Sb₈Se₃S₉ in P1̄, No. 2, interstitial H atom
functional: HSE06
trap level Et − Ev (+1/−1): 1.17 eV
trap depth Ec − Et (+1/−1): 0.51 eV

orthorhombic antimony selenide in Pnma, No. 62, Er at the Sb position, multiplicity 4, Wyckoff letter c, fractional position 0.03, 0.25, 0.24
functional: r2SCAN+rVV10 with HSE06 band edges
remark: The perfect crystal gains by a distortion that a defect or a carrier set off in another calculation, so it is probably unstable at 0 K, and these numbers are for the undistorted form; 4f levels left out
trap level Et − Ev (+1/0): 0.10 eV
trap depth Ec − Et (+1/0): 0.78 eV

SnB₂O₃F₂ in P31m, No. 157, S at the F position
functional: r2SCAN+rVV10 with HSE06 band edges
remark: further charges may be stable
trap level Et − Ev (0/−1): 2.18 eV
trap depth Ec − Et (0/−1): 3.62 eV

wurtz-kesterite Ag₂ZnSiS₄, interstitial H atom
functional: r2SCAN with HSE06 band edges
trap level Et − Ev (+1/−1): 1.87 eV
trap depth Ec − Et (+1/−1): 1.08 eV